Simulation summary

Calculations on wurtzite MgSe in P63mc (-2.4% biaxial strain in the (10-10) plane) with DFT (PBEsol) yield an energy relative to the unstrained cell of 5.823 meV/atom and a mean in-plane stress, positive in tension of -1.456 GPa. With rev-vdW-DF2, we obtain for MnCoAs3 in Cmmm, orthorhombic a density of 6.755 g/cm³, a mean distance to the nearest neighbour of 2.433 Å, a lattice constant a of 8.564 Å, a lattice constant b of 10.99 Å, a lattice constant c of 3.536 Å and a mean distance from the As site to its first shell of neighbours of 2.429 Å. With hybrid DFT (HSE06), we obtain for Nb on Ti's site next to a vacancy of Ti in anatase TiO2 in I41/amd (remark: the host may rearrange around Nb_Ti–v_Ti(+1); the host may rearrange around Nb_Ti–v_Ti(0)) a metastable transition level above valence band (+1/0) of 2.04 eV and a metastable transition level below conduction band (+1/0) of 1.61 eV. With r2SCAN and HSE06, we obtain for Bi13O20 in I23, cubic (remark: signs depend on the cell's orientation) a piezoelectric strain coefficient (d14) of -32.1 pC/N. With DFT (r2SCAN), we obtain for CaLaNiZn in Amm2, orthorhombic a field gradient Vzz (Zn) of 4.44 ×10²¹ V/m², a field gradient's asymmetry (Zn) of 0.49, a quadrupole coupling size (Zn) of 13.1 MHz and a highest NQR line (Zn) of 3.77 MHz. Calculations on Ba2InSbS5 in Pnma with DFT (r2SCAN) yield an electronic permittivity by r2SCAN of 5.88. Calculations on Y2Au3Ga4Al in P-4m2 with DFT (r2SCAN) yield a width of hyperbolic range of 0.00 eV and a mean interband ε2 from 800 to 2500 nm of 25. Calculations on Co3Ni2Rh2 in C2/m, monoclinic with DFT (r2SCAN) yield a site moments (Ni) of 0.89 μB and a site moments (Rh) of 0.78 μB. Calculations on Fe3CoNi6 in P21/m with DFT (r2SCAN) yield a states at the Fermi level per eV per atom of its element (Fe 3d) of 0.61, a states at the Fermi level per eV per atom of its element (Co 3d) of 0.52 and a states at the Fermi level per eV per atom of its element (Ni 3d) of 0.48. Calculations on Y4PtS3 in Cmmm, orthorhombic with DFT (r2SCAN) yield a shear modulus of 46.4 GPa, a Young's modulus of 118 GPa, a Poisson ratio of 0.27, a density of 6.05 g/cm³, a hydrostatic bulk modulus of 84.5 GPa and a universal anisotropy index of 0.67. With DFT (r2SCAN), we obtain for Ca10V3O12(PO4)3F2 in P-6 a mean longitudinal polar phonon of 55 meV. With DFT (r2SCAN), we obtain for La8PdGe2 in C2/m an electrons per atom (filled shells, La 5d) of 2.2, a band centre from the Fermi level (filled shells, La 5d) of -1.32 eV, an electrons per atom (filled shells, La 4f) of 0.1, a band centre from the Fermi level (filled shells, La 4f) of -1.08 eV, an electrons per atom (filled shells, Pd 4d) of 9.2 and a band centre from the Fermi level (filled shells, Pd 4d) of -3.55 eV. With hybrid DFT (HSE06), we obtain for S on P's site next to Sn on In's site in zinc-blende InP in F-43m (remark: shallow levels aren't counted) a highest stable charge of 2 e and a lowest stable charge of 0 e. With MACE-MPA-0+D3(BJ) (machine-learned potential), we obtain for ScSb3Se4TeS in Pm, monoclinic (under 1.5 GPa) a volume of 25 Å³ per atom. Calculations on Pb2Bi2Te5 in P-3m1, trigonal with r2SCAN+rVV10 yield a resistivity times mean free path along worst axis of 760 ×10⁻¹⁶ Ω m². Calculations on rooseveltite (bismuth arsenate) with DFT (r2SCAN) yield a bulk over shear modulus of 2.08, a longitudinal sound speed of 4.47 km/s, a transverse sound speed of 2.42 km/s, a mean sound speed of 2.70 km/s, a Debye temperature of 338 K and a minimum lattice thermal conductivity of 0.91 W/(m K). With RPA@PBEsol, we obtain for TiRhCoNi in Pmmm, orthorhombic (remark: doubtful: it includes the strain energy of another functional's geometry) an energy of mixing from TiRhCo2 and TiRhNi2 in the P4/mmm structure of -37.93 meV/atom. With hybrid DFT (HSE06), we obtain for Au5Cu3 in P4/mmm, tetragonal (remark: doubtful: it includes the strain energy of another functional's geometry) a formation energy of -0.1 eV per atom. Calculations on Li3ZnNb4O12 in P1, triclinic with DFT (r2SCAN) yield a nearest neighbours (Nb–O) of 1.88 Å, a nearest neighbours (Zn–O) of 1.98 Å and a nearest neighbours (Li–O) of 2.03 Å. With r2SCAN+rVV10, we obtain for Rb3LuP2 in Ibam, orthorhombic a band centre from the valence band top (filled shells, P 3p) of -1.06 eV. With hybrid DFT (HSE06), we obtain for N at an interstitial site in a-Hf0.3333O0.6667 (avg. over sites, E_F = 0 at the VBM, N2 molecule reference) (remark: this method failed its lab check; a learned potential made the glass) a formation energy (charge +1) of 1.15 eV, a formation energy (charge 0) of 3.67 eV, a formation energy (charge -1) of 6.14 eV, a formation energy (charge -2) of 9.62 eV and a formation energy (charge -3) of 12.22 eV. With r2SCAN + spin-orbit coupling, we obtain for Ag2InGaTe4 in I-4, tetragonal (remark: The undoped crystal's own electrons and holes change the coefficient by 10 μV/K or more up to 10¹⁸ per cm³ at 600 K and up to 10¹⁹ at 900 K, and the second set's often at heavier doping and lower temperature too. Those values hang on the gap, and on giving electrons and holes the same relaxation time. r2SCAN usually makes a gap too narrow. HSE06 gives these bands a gap of 0.93 eV) a undoped Seebeck coefficient (a, 300 K) of -672 μV/K, a undoped Seebeck coefficient (a, 600 K) of -323 μV/K, a undoped Seebeck coefficient (a, 900 K) of -208 μV/K, a undoped Seebeck coefficient (c, 300 K) of -566 μV/K, a undoped Seebeck coefficient (c, 600 K) of -312 μV/K and a undoped Seebeck coefficient (c, 900 K) of -201 μV/K. With r2SCAN+rVV10, we obtain for HgInSeCl in P3m1, trigonal an energy above hull of 139 meV/atom, a cohesive energy of 2.50 eV/atom, a density of 5.65 g/cm³ and a formation energy with spin-orbit coupling of -0.623 eV/atom. With DFT (r2SCAN), we obtain for TbCoSi in Pnma a mean Bader charge (Tb) of 1.41 e, a mean Bader charge (Co) of -0.64 e and a mean Bader charge (Si) of -0.77 e.